Task: estimate the Boltzmann equation in the hybrid HSE06 result for Cu2ZnSnTe3Se (Cm) (temperature: 300).
Answer: mean lattice thermal conductivity at 300 K by the Boltzmann equation in HSE06 6.39 W/(m K), lattice thermal conductivity in its worst direction at 300 K by the Boltzmann equation in HSE06 5.66 W/(m K), ratio of the best direction's lattice thermal conductivity to the worst's at 300 K by the Boltzmann equation in HSE06 1.20, mean width of the phonons, as a share of their frequency, at 300 K by the Boltzmann equation in HSE06 1.71 % and share of the lattice thermal conductivity that is tunnelling between modes at 300 K by the Boltzmann equation in HSE06 1.48 %

Task: estimate the Boltzmann equation in the hybrid HSE06 result for Na2LiTaNb2O6 (P3m1) (temperature: 300).
Answer: mean lattice thermal conductivity at 300 K by the Boltzmann equation in HSE06 21.10 W/(m K), lattice thermal conductivity in its worst direction at 300 K by the Boltzmann equation in HSE06 2.67 W/(m K), ratio of the best direction's lattice thermal conductivity to the worst's at 300 K by the Boltzmann equation in HSE06 11.37, mean width of the phonons, as a share of their frequency, at 300 K by the Boltzmann equation in HSE06 1.50 % and share of the lattice thermal conductivity that is tunnelling between modes at 300 K by the Boltzmann equation in HSE06 1.35 %

Q: What does Boltzmann equation in the hybrid HSE06 give for Ba2ZnTeO6 (Fm-3m, No. 225) (temperature: 300)?
A: The mean lattice thermal conductivity at 300 K by the Boltzmann equation in HSE06 is 3.76 W/(m K), the lattice thermal conductivity in its worst direction at 300 K by the Boltzmann equation in HSE06 is 3.76 W/(m K), the ratio of the best direction's lattice thermal conductivity to the worst's at 300 K by the Boltzmann equation in HSE06 is 1.00 and the mean width of the phonons, as a share of their frequency, at 300 K by the Boltzmann equation in HSE06 is 2.42 %.

Q: What does Boltzmann equation in the hybrid HSE06 give for trigonal LiNbO3 (temperature: 300)?
A: The mean lattice thermal conductivity at 300 K by the Boltzmann equation in HSE06 is 4.01 W/(m K), the lattice thermal conductivity in its worst direction at 300 K by the Boltzmann equation in HSE06 is 3.55 W/(m K), the ratio of the best direction's lattice thermal conductivity to the worst's at 300 K by the Boltzmann equation in HSE06 is 1.39, the mean width of the phonons, as a share of their frequency, at 300 K by the Boltzmann equation in HSE06 is 3.53 % and the share of the lattice thermal conductivity that is tunnelling between modes at 300 K by the Boltzmann equation in HSE06 is 12.22 %.
In the lab, it shows a thermal conductivity of 4.6 W/(m K).

Q: What does Boltzmann equation in the hybrid HSE06 give for ordered CdTe0.25Se0.75 (R3m, No. 160) (temperature: 300)?
A: The mean lattice thermal conductivity at 300 K by the Boltzmann equation in HSE06 is 5.45 W/(m K), the lattice thermal conductivity in its worst direction at 300 K by the Boltzmann equation in HSE06 is 4.91 W/(m K), the ratio of the best direction's lattice thermal conductivity to the worst's at 300 K by the Boltzmann equation in HSE06 is 1.17, the mean width of the phonons, as a share of their frequency, at 300 K by the Boltzmann equation in HSE06 is 2.80 % and the share of the lattice thermal conductivity that is tunnelling between modes at 300 K by the Boltzmann equation in HSE06 is 2.00 %.